Simulation summary

According to PBEsol, with HSE06's band energies, silicon ditelluride (SiTe2) (space group I-42d) (carriers: electrons) has a m*_DOS (electrons, HSE06 bands) of 0.83 m_0.